DFT results

r²SCAN predicts that Li4Ga3Si3O12Cl sodalite has a nearest neighbours (Si–O) of 1.63 Å, a nearest neighbours (Ga–O) of 1.83 Å, a nearest neighbours (Li–O) of 2.00 Å and a nearest neighbours (Li–Cl) of 2.52 Å.

r²SCAN+rVV10 predicts that a neutral Ra monovacancy (V_Ra) in RaBi2Te4 (No. 62) (Ra-rich limit) has a formation energy of 5.53 eV.

r²SCAN-L predicts that Ru3ZnSi2 (No. 123) (remark: doubtful: it includes the strain energy of another functional's geometry) has a formation energy of -0.39 eV per atom.

r²SCAN+rVV10 with HSE06 band edges predicts that P-3m1 Ta2C(0001) on R3m InSe(0001) (remark: this method failed a lab check: a barrier's change between two metals on one substrate) has an electron barrier of 0.57 eV and a hole barrier of 0.55 eV.

r²SCAN gives AgIn2Ga2 (Ibam) an absorption of a small sphere in water (400 to 700 nm) of 7.8 μm²/μm³ and an absorption of a small sphere in water (700 to 1350 nm) of 1.9 μm²/μm³.

r²SCAN gives Sr2Ag3GaGe4 (No. 115) a states at the Fermi level of 0.30 per eV per atom.

r²SCAN predicts that Ba3Co2Sn7 (No. 65) has a states at the Fermi level per eV per atom of its element (Ba 5d) of 0.37, a states at the Fermi level per eV per atom of its element (Co 3d) of 1.06, a states at the Fermi level per eV per atom of its element (Sn 5s) of 0.058 and a states at the Fermi level per eV per atom of its element (Sn 5p) of 0.45.

HSE predicts that the (11-20) surface of ScInAl (P-6m2) (11.6 Å film) has a density of states within about 0.2 eV of the Fermi level of 0.429 states/eV per atom.